Calculated properties

compound & symmetry & method & result \\
\hline
monoclinic NaGeVSe$_{3}$ & P2$_{1}$/m, no. 11 & r2SCAN+rVV10 & volume of the unit cell (Z = 2) 273.1 Å³ \\
Ta2Ru2Ni3Si8 & R3m & MACE-MPA-0 (machine-learned potential) & volume of the unit cell (hexagonal axes) 674.1 Å³; number of formula units Z 3 \\